DFT results

Task: estimate the PBEsol+DMFT result for Pt3Ni2Ag in P4/mmm, no. 123.
Answer: Sommerfeld coefficient γ 41.856 mJ/(mol K²)

Task: estimate the r²SCAN result for Cr3AlB4 in Pmmm, no. 47.
Answer: heat capacity at constant volume (50 K) 4.8 J/(mol K), heat capacity at constant volume (100 K) 33.6 J/(mol K), heat capacity at constant volume (200 K) 94.4 J/(mol K), heat capacity at constant volume (298 K) 132.0 J/(mol K), heat capacity at constant volume (600 K) 176.8 J/(mol K) and heat capacity at constant volume (1000 K) 190.4 J/(mol K)

Task: estimate the r²SCAN result for defect stannite zinc gallium selenide (ZnGa2Se4) in I-42m, no. 121.
Answer: vibrational contribution to the entropy at 50 K 30.8 J/(mol K), vibrational contribution to the entropy at 100 K 89.6 J/(mol K), vibrational contribution to the entropy at 200 K 184.1 J/(mol K), vibrational contribution to the entropy at 298 K 248.5 J/(mol K), vibrational contribution to the entropy at 600 K 366.8 J/(mol K) and vibrational contribution to the entropy at 1000 K 455.0 J/(mol K)

Task: estimate the r²SCAN+rVV10, quasi-harmonic to first order, at constant pressure, with the electrons' part, if any result for Tm13In2 in C2/m, no. 12.
Answer: r2SCAN-calculated heat capacity Cp at room temperature 384 J/(mol K)

Q: What does r²SCAN give for Mn2CoInC in P4/mmm, no. 123?
A: The E_above_hull is 109 meV per atom, the E_coh per atom is 4.27 eV atom⁻¹, the N(EF) is 0.37 per eV per atom, the Sommerfeld parameter γ from the bare DOS at EF is 4.35 mJ/(mol K²) and the mass density is 7.70 g/cm³.

Q: What does r²SCAN give for BaPd in Cmcm?
A: The mass-specific heat capacity at room temperature is 0.207 kJ/(kg K) and the molar electronic heat capacity Ce is 0.2 J/(mol K).

Q: What does r²SCAN+rVV10 give for amorphous Zr22.3Ge1.7Te9.3O66.7 (remark: a learned potential made the glass)?
A: The lattice vibrational entropy at room temperature is 2.43 k_B per atom and the zero-point vibrational energy (ZPVE) is 66.9 meV per atom.

Task: estimate the PBEsol+DMFT result for a (11-20) slab of RuTlTeO6 in P312, no. 149 (5.3 Å thin film).
Answer: Sommerfeld coefficient γ 9.981 mJ/(mol K²)

Q: What does r²SCAN+U give for Ag3Ni3TeO8 in C2/m?
A: The E_above_hull is 24 meV per atom, the N(EF) is 0.22 per eV per atom, the Sommerfeld parameter γ from the bare DOS at EF is 7.8 mJ/(mol K²), the mass density is 6.43 g/cm³ and the ΔEf with SOC is -0.902 eV atom⁻¹.

Q: What does GGA-PBEsol give for HfPdSi in Pnma?
A: The softest optical mode frequency at q = 0 (negative if unstable) is 104.6 cm^-1, the mean coefficient of linear thermal expansion at room temperature is 7.909 10⁻⁶/K, the Gruneisen gamma at room temperature is 1.848, the isobaric heat capacity at room temperature is 68.82 J/(mol K) and the third-law entropy at 298.15 K is 89.28 J/(mol K).

Task: estimate the r²SCAN+rVV10 result for Ba4GeBi4 in P42/nmc, no. 137.
Answer: E_above_hull 59 meV per atom, E_coh per atom 3.50 eV atom⁻¹, N(EF) 0.13 per eV per atom, Sommerfeld parameter γ from the bare DOS at EF 2.79 mJ/(mol K²), mass density 6.52 g/cm³ and ΔEf with SOC -0.938 eV atom⁻¹

Task: estimate the r²SCAN result for kuramite Cu3SnS4.
Answer: E_above_hull 0.0 meV per atom, E_coh per atom 3.78 eV atom⁻¹, N(EF) 0.48 per eV per atom, Sommerfeld parameter γ from the bare DOS at EF 9.12 mJ/(mol K²), mass density 4.73 g/cm³ and ΔEf with SOC -0.434 eV atom⁻¹
As measured, it has a density of 4.645 g/cm³ (tetragonal, calculated from X-ray cell).

Task: estimate the r²SCAN result for SrAg5In2 in Immm, no. 71.
Answer: E_above_hull 82 meV per atom, E_coh per atom 2.77 eV atom⁻¹, N(EF) 0.37 per eV per atom, Sommerfeld parameter γ from the bare DOS at EF 6.88 mJ/(mol K²) and mass density 7.78 g/cm³

Q: What does r²SCAN give for SrAl2Ge2 in P-3m1, no. 164?
A: The E_above_hull is 0.0 meV per atom, the E_coh per atom is 3.84 eV atom⁻¹, the N(EF) is 0.05 per eV per atom, the Sommerfeld parameter γ from the bare DOS at EF is 0.60 mJ/(mol K²) and the mass density is 4.12 g/cm³.

Task: estimate the r²SCAN+rVV10 result for amorphous Al59Ti29Hf12 oxide (remark: a learned potential made the glass).
Answer: lattice vibrational entropy at room temperature 1.83 k_B per atom and zero-point vibrational energy (ZPVE) 83.1 meV per atom

Task: estimate the r²SCAN result for ScNbGe in P4/nmm.
Answer: E_above_hull 0.0 meV per atom, E_coh per atom 5.50 eV atom⁻¹, N(EF) 0.45 per eV per atom, Sommerfeld parameter γ from the bare DOS at EF 3.18 mJ/(mol K²) and mass density 6.13 g/cm³

Q: What does PBEsol+DMFT give for HfNbS4 in P2/m, no. 10?
A: The Sommerfeld coefficient γ is 6.756 mJ/(mol K²).

Task: estimate the r²SCAN result for BaNiGe3 in I4mm, no. 107.
Answer: E_above_hull 42 meV per atom, E_coh per atom 4.11 eV atom⁻¹, N(EF) 0.35 per eV per atom, Sommerfeld parameter γ from the bare DOS at EF 4.15 mJ/(mol K²) and mass density 6.78 g/cm³

Task: estimate the PET-OMAD-S (machine-learned potential) result for Mg3GaN in Pm-3m, no. 221.
Answer: softest optical mode frequency at q = 0 (negative if unstable) 148.3 cm^-1, mean coefficient of linear thermal expansion at room temperature 14.99 10⁻⁶/K, Gruneisen gamma at room temperature 1.407, isobaric heat capacity at room temperature 111.70 J/(mol K) and third-law entropy at 298.15 K 132.20 J/(mol K)

Task: estimate the r²SCAN result for TaPt8 in I4/mmm, no. 139.
Answer: E_above_hull 0.0 meV per atom, E_coh per atom 6.38 eV atom⁻¹, N(EF) 0.86 per eV per atom, Sommerfeld parameter γ from the bare DOS at EF 18.27 mJ/(mol K²), mass density 20.85 g/cm³ and ΔEf with SOC -0.425 eV atom⁻¹

Q: What does r²SCAN give for Ag3ZnF6 in P21/c, no. 14?
A: The vibrational contribution to the entropy at 50 K is 50 J/(mol K), the vibrational contribution to the entropy at 100 K is 127 J/(mol K), the vibrational contribution to the entropy at 200 K is 251 J/(mol K), the vibrational contribution to the entropy at 298 K is 338 J/(mol K), the vibrational contribution to the entropy at 600 K is 504 J/(mol K) and the vibrational contribution to the entropy at 1000 K is 630 J/(mol K).

Task: estimate the r²SCAN result for BaSrZn2SnSi in P3m1, no. 156.
Answer: E_above_hull 43 meV per atom, E_coh per atom 2.99 eV atom⁻¹, N(EF) 0.23 per eV per atom, Sommerfeld parameter γ from the bare DOS at EF 3.30 mJ/(mol K²), mass density 5.02 g/cm³ and ΔEf with SOC -0.536 eV atom⁻¹

Task: estimate the r²SCAN result for Au5In4Al in P1, no. 1.
Answer: E_above_hull 96 meV per atom, E_coh per atom 3.24 eV atom⁻¹, N(EF) 0.31 per eV per atom, Sommerfeld parameter γ from the bare DOS at EF 7.3 mJ/(mol K²), mass density 11.58 g/cm³ and ΔEf with SOC -0.216 eV atom⁻¹

Task: estimate the r²SCAN result for V2CrGa in Ama2, no. 40.
Answer: E_above_hull 31 meV per atom, E_coh per atom 4.09 eV atom⁻¹, N(EF) 0.69 per eV per atom, Sommerfeld parameter γ from the bare DOS at EF 6.56 mJ/(mol K²) and mass density 6.67 g/cm³

Q: What does r²SCAN+rVV10 give for amorphous Ge34Te53Se13 (remark: a learned potential made the glass)?
A: The lattice vibrational entropy at room temperature is 5.46 k_B per atom and the zero-point vibrational energy (ZPVE) is 21.9 meV per atom.

Task: estimate the PET-OMAD-S (machine-learned potential) result for ScPdSi in Pnma, no. 62.
Answer: softest optical mode frequency at q = 0 (negative if unstable) 101.6 cm^-1, mean coefficient of linear thermal expansion at room temperature 10.93 10⁻⁶/K, Gruneisen gamma at room temperature 1.815, isobaric heat capacity at room temperature 69.24 J/(mol K) and third-law entropy at 298.15 K 84.75 J/(mol K)

Task: estimate the r²SCAN result for Sc2Nb3Ge3 in Amm2, no. 38.
Answer: E_above_hull 17 meV per atom, E_coh per atom 5.58 eV atom⁻¹, N(EF) 0.45 per eV per atom, Sommerfeld parameter γ from the bare DOS at EF 8.48 mJ/(mol K²) and mass density 6.77 g/cm³

Q: What does PBEsol+DMFT give for RhAu in I41/amd, no. 141 (at the lattice parameters of RhPt)?
A: The Sommerfeld coefficient γ is 11.844 mJ/(mol K²).

Task: estimate the r²SCAN+U result for ZnNiF6 in R-3.
Answer: heat capacity at constant volume (50 K) 24.8 J/(mol K), heat capacity at constant volume (100 K) 69.6 J/(mol K), heat capacity at constant volume (200 K) 129.6 J/(mol K), heat capacity at constant volume (298 K) 159.2 J/(mol K), heat capacity at constant volume (600 K) 187.2 J/(mol K) and heat capacity at constant volume (1000 K) 195.2 J/(mol K)

Q: What does r²SCAN give for ZrCo3Ge2 in C2/m?
A: The E_above_hull is 71 meV per atom, the E_coh per atom is 4.93 eV atom⁻¹, the N(EF) is 0.49 per eV per atom, the Sommerfeld parameter γ from the bare DOS at EF is 6.96 mJ/(mol K²) and the mass density is 8.25 g/cm³.

Q: What does r²SCAN give for Nb2CuAl3 in P63/mmc, no. 194?
A: The E_above_hull is 0.0 meV per atom, the E_coh per atom is 5.07 eV atom⁻¹, the N(EF) is 0.22 per eV per atom, the Sommerfeld parameter γ from the bare DOS at EF is 3.18 mJ/(mol K²) and the mass density is 6.06 g/cm³.

Task: estimate the r²SCAN+U result for Bi2Co2O7 in Fd-3m, no. 227.
Answer: E_above_hull 154 meV per atom, N(EF) 0.14 per eV per atom, Sommerfeld parameter γ from the bare DOS at EF 3.6 mJ/(mol K²), mass density 8.73 g/cm³ and ΔEf with SOC -0.967 eV atom⁻¹